- Al3 In2 Sb5 (R3m, no. 160): r2SCAN unit cell volume (hexagonal axes, 30 atoms) 949.6 Å³
- Ba2SiTe5 (Pnma): r2SCAN+rVV10 unit cell volume 1127 Å³, number of formula units Z 4, volume per atom 35.22 Å³
- Fe1 Li1 O7 Sb2 (Pnna, no. 52): r2SCAN+U unit cell volume (Z = 4) 477.8 Å³
- Fe1 Pd3 Zn2 (P4/mmm, no. 123): r2SCAN unit cell volume (Z = 1) 83.29 Å³